Computed values

Formula & Space group & Method & Result \\
\hline
Bi2 S1 Sb2 Se1 Te4 & Cm, monoclinic & PBEsol & unit cell volume 611.0 Å³; number of formula units Z 2 \\
Ni$_{3}$TeO$_{6}$ & P$\bar{1}$ & r2SCAN+U & volume of the unit cell 220.2 Å³; number of atoms in the cell 20; volume per atom 11.01 Å³ \\